1. NaMoO3 (space group Pm-3m): DFT-r2SCAN net transport spin polarization along the majority-spin direction 5 %
2. tetragonal As2Cd2Cs (space group I4/mmm): DFT-r2SCAN net transport spin polarization along the majority-spin direction 0.0 %, min. plasma freq. over all directions 1.80 eV, maximum plasma frequency over all directions 3.08 eV, ρλ 27.7 10⁻¹⁶ Ω m², resistivity × electron MFP, best axis 21.7 10⁻¹⁶ Ω m², ρ0λ along the worst transport axis 61.1 10⁻¹⁶ Ω m²
3. D022-Ga3Ti: DFT-r2SCAN net transport spin polarization along the majority-spin direction 0.0 %
4. trigonal HfI6Sc (space group P-31m): r2SCAN+rVV10 net transport spin polarization along the majority-spin direction 0.0 %, root-mean-square Fermi speed ⟨v_F²⟩^(1/2) 5.44 10⁵ m/s, min. plasma freq. over all directions 0.10 eV, ρλ 88.6 10⁻¹⁶ Ω m², resistivity × electron MFP, best axis 29.6 10⁻¹⁶ Ω m², max. plasma freq. 3.00 eV
5. trigonal BiTe2 (space group P-3m1): DFT-r2SCAN net transport spin polarization along the majority-spin direction 0.0 %, min. plasma freq. over all directions 2.43 eV, maximum plasma frequency over all directions 3.33 eV, ρλ 27.2 10⁻¹⁶ Ω m², resistivity × electron MFP, best axis 23.8 10⁻¹⁶ Ω m², ρ0λ along the worst transport axis 37.8 10⁻¹⁶ Ω m²
6. Pd3Pb2Te2 (space group Pmmn): r2SCAN+rVV10 net transport spin polarization along the majority-spin direction 0.0 %, root-mean-square Fermi speed ⟨v_F²⟩^(1/2) 6.23 10⁵ m/s, min. plasma freq. over all directions 2.78 eV, ρλ 33.2 10⁻¹⁶ Ω m², resistivity × electron MFP, best axis 28.6 10⁻¹⁶ Ω m², ρ0λ along the worst transport axis 45.4 10⁻¹⁶ Ω m²
7. orthorhombic Ge2LuNiSi (space group Cmmm): DFT-r2SCAN net transport spin polarization along the majority-spin direction 0.0 %, min. plasma freq. over all directions 2.47 eV, maximum plasma frequency over all directions 5.15 eV, ρλ 19.7 10⁻¹⁶ Ω m², resistivity × electron MFP, best axis 14.3 10⁻¹⁶ Ω m², ρ0λ along the worst transport axis 59.7 10⁻¹⁶ Ω m²
8. tetragonal Nb5TaTe4 (space group P4mm): r2SCAN+rVV10 net transport spin polarization along the majority-spin direction 0.0 %, root-mean-square Fermi speed ⟨v_F²⟩^(1/2) 5.56 10⁵ m/s, min. plasma freq. over all directions 1.43 eV, ρλ 17.2 10⁻¹⁶ Ω m², resistivity × electron MFP, best axis 12.1 10⁻¹⁶ Ω m², ρ0λ along the worst transport axis 105.1 10⁻¹⁶ Ω m²
9. CNb2P MAX phase: DFT-r2SCAN net transport spin polarization along the majority-spin direction 0.0 %
10. rhombohedral Ag2Li4PbSi (space group R-3m): r2SCAN+rVV10 net transport spin polarization along the majority-spin direction 0.0 %, root-mean-square Fermi speed ⟨v_F²⟩^(1/2) 9.31 10⁵ m/s, min. plasma freq. over all directions 2.34 eV, ρλ 23.3 10⁻¹⁶ Ω m², resistivity × electron MFP, best axis 17.2 10⁻¹⁶ Ω m², ρ0λ along the worst transport axis 81.6 10⁻¹⁶ Ω m²
11. orthorhombic Hf3ReRu2Si3 (space group Amm2): r2SCAN+rVV10 net transport spin polarization along the majority-spin direction 0.0 %, root-mean-square Fermi speed ⟨v_F²⟩^(1/2) 5.25 10⁵ m/s, min. plasma freq. over all directions 1.74 eV, ρλ 23.9 10⁻¹⁶ Ω m², resistivity × electron MFP, best axis 10.3 10⁻¹⁶ Ω m², ρ0λ along the worst transport axis 77.4 10⁻¹⁶ Ω m²
12. RbW3O9 (space group P6/mmm): DFT-r2SCAN net transport spin polarization along the majority-spin direction 0.0 %, min. plasma freq. over all directions 2.83 eV, maximum plasma frequency over all directions 4.72 eV, ρλ 31.6 10⁻¹⁶ Ω m², resistivity × electron MFP, best axis 18.4 10⁻¹⁶ Ω m², ρ0λ along the worst transport axis 49.2 10⁻¹⁶ Ω m²
13. trigonal BrCLa2 (space group P-3m1): DFT-r2SCAN net transport spin polarization along the majority-spin direction 8 %, min. plasma freq. over all directions 1.57 eV, maximum plasma frequency over all directions 2.63 eV, ρλ 38.6 10⁻¹⁶ Ω m², resistivity × electron MFP, best axis 32.0 10⁻¹⁶ Ω m², ρ0λ along the worst transport axis 66.1 10⁻¹⁶ Ω m²
14. Ti6C3O4 (space group C2/m): r2SCAN+rVV10 net transport spin polarization along the majority-spin direction 0.0 %, root-mean-square Fermi speed ⟨v_F²⟩^(1/2) 4.20 10⁵ m/s, min. plasma freq. over all directions 1.20 eV, ρλ 14.8 10⁻¹⁶ Ω m², resistivity × electron MFP, best axis 9.2 10⁻¹⁶ Ω m², ρ0λ along the worst transport axis 108.5 10⁻¹⁶ Ω m²
15. cubic IrNaO3 (space group Pm-3m): DFT-r2SCAN net transport spin polarization along the majority-spin direction -62 %, min. plasma freq. over all directions 4.49 eV, maximum plasma frequency over all directions 4.49 eV, ρλ 13.3 10⁻¹⁶ Ω m², resistivity × electron MFP, best axis 13.3 10⁻¹⁶ Ω m², ρ0λ along the worst transport axis 13.3 10⁻¹⁶ Ω m²
16. tetragonal Be2CuRh (space group P4/mmm): DFT-r2SCAN net transport spin polarization along the majority-spin direction 0.0 %
17. tetragonal FeMn4Ni (space group P4/mmm): DFT-r2SCAN net transport spin polarization along the majority-spin direction -5 %, min. plasma freq. over all directions 1.25 eV, maximum plasma frequency over all directions 4.40 eV, ρλ 12.4 10⁻¹⁶ Ω m², resistivity × electron MFP, best axis 8.7 10⁻¹⁶ Ω m², ρ0λ along the worst transport axis 73.5 10⁻¹⁶ Ω m²
18. tetragonal Ba3H2Ni4P4 (space group I4/mmm): DFT-r2SCAN net transport spin polarization along the majority-spin direction 0.0 %, min. plasma freq. over all directions 0.73 eV, maximum plasma frequency over all directions 4.87 eV, ρλ 14.5 10⁻¹⁶ Ω m², resistivity × electron MFP, best axis 9.9 10⁻¹⁶ Ω m², ρ0λ along the worst transport axis 199.1 10⁻¹⁶ Ω m²
19. trigonal CTl2Y2 (space group P-3m1): r2SCAN+rVV10 net transport spin polarization along the majority-spin direction 0.0 %, root-mean-square Fermi speed ⟨v_F²⟩^(1/2) 5.42 10⁵ m/s, min. plasma freq. over all directions 1.81 eV, ρλ 19.3 10⁻¹⁶ Ω m², resistivity × electron MFP, best axis 14.7 10⁻¹⁶ Ω m², ρ0λ along the worst transport axis 53.0 10⁻¹⁶ Ω m²
20. rhombohedral BSe2Ta2 (space group R-3m): r2SCAN+D4 net transport spin polarization along the majority-spin direction 0.0 %, root-mean-square Fermi speed ⟨v_F²⟩^(1/2) 6.10 10⁵ m/s, min. plasma freq. over all directions 1.50 eV, maximum plasma frequency over all directions 4.73 eV, ρλ 19.6 10⁻¹⁶ Ω m², resistivity × electron MFP, best axis 13.8 10⁻¹⁶ Ω m²
21. LaH4 (space group I4/mmm): r2SCAN+rVV10 net transport spin polarization along the majority-spin direction 0.0 %, root-mean-square Fermi speed ⟨v_F²⟩^(1/2) 5.90 10⁵ m/s, min. plasma freq. over all directions 3.73 eV, ρλ 12.7 10⁻¹⁶ Ω m², resistivity × electron MFP, best axis 7.2 10⁻¹⁶ Ω m², ρ0λ along the worst transport axis 20.5 10⁻¹⁶ Ω m²
22. monoclinic Cl3Ge2La3 (space group C2/m): r2SCAN+rVV10 net transport spin polarization along the majority-spin direction 0.0 %, root-mean-square Fermi speed ⟨v_F²⟩^(1/2) 3.57 10⁵ m/s, min. plasma freq. over all directions 0.58 eV, ρλ 50.2 10⁻¹⁶ Ω m², resistivity × electron MFP, best axis 18.9 10⁻¹⁶ Ω m², ρ0λ along the worst transport axis 457.4 10⁻¹⁶ Ω m²
23. CaGe (space group Cmcm): DFT-r2SCAN net transport spin polarization along the majority-spin direction 0.0 %
24. La6Ge3I5 (space group C2/m): r2SCAN+rVV10 net transport spin polarization along the majority-spin direction 0.0 %, root-mean-square Fermi speed ⟨v_F²⟩^(1/2) 4.14 10⁵ m/s, min. plasma freq. over all directions 0.69 eV, ρλ 74.2 10⁻¹⁶ Ω m², resistivity × electron MFP, best axis 43.6 10⁻¹⁶ Ω m², ρ0λ along the worst transport axis 415.2 10⁻¹⁶ Ω m²